r2SCAN predicts that Zn₁₅Ga in P-6m2, no. 187 has a maximum phonon energy of 28 meV.